First-principles data

W2MoN3 (Amm2) by r²SCAN -> unit cell volume 122.9 Å³, number of formula units Z 2
MgZnS$_2$ (magnesium zinc sulfide) (P$\bar{4}$m2) by r²SCAN -> unit cell volume 84.36 Å³, number of formula units Z 1
SbTe$_2$Se$_3$ (Pm) by HSE (remark: doubtful: it relaxed to a cell whose proportions differ from the given one's by over 8%) -> unit cell volume 175.1 Å³, number of formula units Z 1
TaRu$_3$Si$_2$ (tantalum ruthenium silicide) (P4/mmm) by r²SCAN -> unit cell volume 80.57 Å³, number of atoms in the cell 6
PtBa$_4$SeI$_2$ (P2/m) by MACE-MPA-0 (machine-learned potential) -> unit cell volume (Z = 1) 326.3 Å³
ScAg6Al6 (Immm) by r²SCAN -> unit cell volume 441.0 Å³, number of atoms in the cell 26
Ti-Sn compound Ti$_3$Sn (Pm$\bar{3}$m) by rSCAN -> unit cell volume (4 atoms) 71.30 Å³, volume per atom 17.83 Å³
K$_3$CeU$_2$Te$_6$ (potassium cerium uranium telluride) (C2/m) by r2SCAN+rVV10 -> unit cell volume 893.8 Å³, number of formula units Z 2, volume per atom 37.24 Å³
In$_2$Sn$_3$Te$_4$ (indium tin telluride) (P$\bar{3}$m1) by r²SCAN -> unit cell volume 288.9 Å³, number of formula units Z 1
MgSr$_2$BN$_3$ (P4/mmm) by GGA-PBEsol -> unit cell volume 108.6 Å³, number of formula units Z 1
Cd-Rh-In compound CdRh$_2$In (Fm$\bar{3}$m) by HSE -> unit cell volume 259.6 Å³, number of formula units Z 4, volume per atom 16.23 Å³
yttrium tritelluride (Cmcm) by PBE+D3(BJ) -> unit cell volume 460.4 Å³, number of atoms in the cell 16, volume per atom 28.77 Å³
CaTi$_3$Sb$_4$ (calcium titanium antimonide) (Fmmm) by GGA-PBEsol -> unit cell volume 1388 Å³, number of atoms in the cell 64
Zr2Mo (C2/m) by r²SCAN -> unit cell volume (Z = 2) 121.4 Å³
PdPt2I6 (P21/c) by r2SCAN+rVV10 -> unit cell volume 593.5 Å³, number of atoms in the cell 18, volume per atom 32.97 Å³
tantalum phosphide (Fm$\bar{3}$m) by N12-SX -> unit cell volume 127.3 Å³, number of formula units Z 4
MoW$_3$Te$_8$ (molybdenum tungsten telluride) (Cc) by r2SCAN+D3(BJ) -> unit cell volume 1250 Å³, number of formula units Z 4, volume per atom 26.03 Å³
AgAl$_5$S$_8$ (silver aluminum sulfide) (F$\bar{4}$3m) by r²SCAN -> unit cell volume (Z = 4) 1037 Å³
PtZr$_3$S$_3$Se$_5$ (P3m1) by rVV10 -> unit cell volume 286.4 Å³, number of atoms in the cell 12, volume per atom 23.87 Å³
Pd2AuBi (Fm-3m) by r²SCAN -> unit cell volume (Z = 4) 291.9 Å³
LiSmSe2 (Fd-3m, #227) by GGA-PBE -> unit cell volume 1568 Å³, number of atoms in the cell 64, volume per atom 24.50 Å³
Y-Zn-Pb compound YZnPb (P6$_3$/mmc) by PET-MAD-S 1.6 (machine-learned potential) -> unit cell volume 287.7 Å³, number of atoms in the cell 12
Pd$_6$AlSb (palladium aluminum antimonide) (Amm2) by PET-OMAD-S (machine-learned potential) -> unit cell volume (48 atoms) 720.6 Å³
Sc$_2$Co$_3$Si$_5$ (scandium cobalt silicide) (C2/c) by GGA-PBE -> unit cell volume (Z = 4) 552.4 Å³
WSiC$_2$ (R3m) by MACE-MPA-0 (machine-learned potential) -> unit cell volume (hexagonal axes) 138.0 Å³, number of atoms in the cell 12
Ni$_3$Te$_2$ (nickel telluride) (Cmcm) by GGA-PBEsol -> unit cell volume 318.3 Å³, number of formula units Z 4
calcium ferrate(VI) (I4$_1$/a) by r²SCAN -> unit cell volume 293.3 Å³, number of atoms in the cell 24
Ti2NiGe2 (P21/m) by r²SCAN -> unit cell volume 294.2 Å³, number of formula units Z 4
Y-Pt-Cd compound Y$_2$PtCd (Fm$\bar{3}$m) by PET-OMAD-S (machine-learned potential) -> unit cell volume 355.3 Å³, number of atoms in the cell 16, volume per atom 22.21 Å³
BiGeTe$_3$ (R$\bar{3}$) by r2SCAN+D4 -> unit cell volume (hexagonal axes) 1033 Å³, number of atoms in the cell 30
CsBa$_2$Co$_2$F$_9$ (cesium barium cobalt fluoride) (R3m) by PBE+U -> unit cell volume (hexagonal axes) 664.0 Å³, number of atoms in the cell 42
wurtzite cadmium selenide by SCAN -> unit cell volume 115.0 Å³, number of atoms in the cell 4